First-principles data

Formula & Symmetry & Theory & Remark & Result \\
\hline
SnGe & P-6m2 & HSE06 hybrid DFT & - & volume of the unit cell 115.1 Å³; number of atoms in the cell 4; volume per atom 28.76 Å³ \\
olivine FePO4 & Pnma & r²SCAN+U & - & volume of the unit cell 275.3 Å³; number of atoms in the cell 24 \\
orthorhombic HfCoIrSi$_{2}$ & No. 67 & SevenNet-0 (machine-learned potential) & - & volume of the unit cell (Z = 4) 289.5 Å³ \\
tetragonal Mg$_{4}$IrCu & No. 97 & AM05 & - & volume of the unit cell (12 atoms) 214.4 Å³; volume per atom 17.86 Å³ \\
tetragonal TiCuAl$_{6}$ & No. 123 & HISS & - & volume of the unit cell (8 atoms) 121.8 Å³ \\
cubic FeS$_{2}$ & - & optB86b-vdW & - & volume of the unit cell (12 atoms) 156.1 Å³ \\
orthorhombic Ga$_{2}$S$_{2}$ClI & No. 25 & rev-vdW-DF2 & - & volume of the unit cell 142.9 Å³; number of formula units Z 1; volume per atom 23.82 Å³ \\
tetragonal Co$_{2}$PtNiAl$_{2}$ & No. 99 & HSEsol & doubtful: the cell isn't fully relaxed & volume of the unit cell 71.99 Å³; number of formula units Z 1 \\
tetragonal VCu$_{3}$ & No. 123 & r²SCAN+SOC & - & volume of the unit cell 47.46 Å³; number of atoms in the cell 4; volume per atom 11.87 Å³ \\
monoclinic Al$_{2}$In$_{2}$PAsSb$_{2}$ & No. 8 & r2SCAN meta-GGA & - & volume of the unit cell 448.3 Å³; number of formula units Z 2 \\
orthorhombic DyCrO$_{3}$ & No. 62 & PBE+U & - & volume of the unit cell 227.2 Å³; number of formula units Z 4 \\
tetragonal BaCaTi$_{2}$O$_{6}$ & No. 123 & rigid-ion Morse (force field) & - & volume of the unit cell 121.1 Å³; number of formula units Z 1 \\